Simulation summary

| Crystal | Symmetry | System | Method | Remark | Result |
|---|---|---|---|---|---|
| monoclinic CuMgSrF8 | Cm, no. 8 | - | HSE | doubtful: it includes the strain energy of another functional's geometry | energy relative to the composition-weighted average of Mg2CuF8 and Sr2CuF8 in their C2/m forms 26.53 meV/atom |
| orthorhombic C4H6MnO5 | Pna21, no. 33 | - | r2SCAN+U+rVV10 | - | Néel point 14 K; mean-field transition temperature T_MF 25 K; T_CW -26 K; spin-wave bandwidth 2.6 meV; maximum magnon velocity 1.4 km/s; minimum spin-wave velocity 0.79 km/s |
| Zr2Rh2InGa | Amm2 | - | HSEsol | doubtful: it includes the strain energy of another functional's geometry | energy relative to the composition-weighted average of ZrRhGa and ZrRhIn in their P-6m2 forms 24.79 meV/atom |
| Ca2B6O11 | P21/c | Ca vacancy, site 4e at 0.03 0.01 0.28 | r2SCAN with HSE06 band edges | - | ZPL (e⁻ capture at q = -1) 5.01 eV; Franck-Condon shift d_FC for capture of an electron by a center of charge -1 1.43 eV; average phonon energy for electron capture in charge state -1 123 meV; lower bound on the Huang–Rhys factor S for electron capture in charge state -1 11.7; classical energy barrier to non-radiative electron capture by the defect in charge state -1 2.24 eV; vertical emission energy for radiative electron capture by the -1 state 3.58 eV |
| orthorhombic MoPa2CaO8 | Cmmm, no. 65 | - | r²SCAN | - | electron effective mass for density of states calculations 2.5 mₑ; effective conduction band density of states (300 K) 1e+20 per cm³; gap to the next-higher conduction band in the same spin channel 0.70 eV; energy offset to the CBM of the other spin channel 0.69 eV; hole mass 3.2 mₑ; DOS effective mass m*_DOS (holes) 3.0 mₑ |
| monoclinic GaLiSi2O6 | C2/c, no. 15 | missing Ga atom (VGa) | HSE | The perfect crystal gains by a distortion that a defect or a carrier set off in another calculation, so it is probably unstable at 0 K, and these numbers are for the undistorted form | (+/0) charge transition level below the CBM 4.60 eV |
| cubic Sn12Ni4La | Im-3, no. 204 | - | r²SCAN | - | real part of the dielectric constant at a wavelength of 633 nm -6.2; imaginary part of the dielectric constant at a wavelength of 633 nm 33 |
| monoclinic Ga2InAlN3As | Cm, no. 8 | - | mBJ | - | calculated E_g 1.0 eV |